Simulation summary

r2SCAN+D4 predicts that PBr2Cl in P-1 has a cell volume of 252.6 Å³ and a number of atoms in the cell of 8.

DFT-r2SCAN gives K3PtIn in P-6m2 a cell volume of 235.9 Å³ and a number of formula units Z of 1.

Stillinger-Weber (force field) predicts that ZnCdHg3S2Te3 in Pm has a cell volume (20 atoms) of 573.1 Å³.

DFT-r2SCAN gives A15 trivanadium silicide in Pm-3n a cell volume of 102.3 Å³ and a number of formula units Z of 2.

DFT-r2SCAN gives CuBeSe2 in I-42d a cell volume (Z = 4) of 299.4 Å³.

PET-OMat-S (machine-learned potential) predicts that Sc2Ga4AlInO12 in C2 has a cell volume of 471.6 Å³ and a number of formula units Z of 2.

DFT-PBEsol gives Ca2Sb in I4/mmm a cell volume (Z = 4) of 366.7 Å³ and a volume per atom of 30.56 Å³.

DFT-r2SCAN predicts that BaSrMg3F10 in P2_1/c has a cell volume of 762.6 Å³, a number of atoms in the cell of 60 and a volume per atom of 12.71 Å³.